First-principles data

At the r²SCAN level, Au3PtTi8 (P4/mmm, No. 123) shows a volume of 17 Å³ per atom. At the PET-MAD-S 1.6 (machine-learned potential) level, CaMgHg2Zn3S7 (Cm) (at 1.5 GPa) shows a volume of 23 Å³ per atom.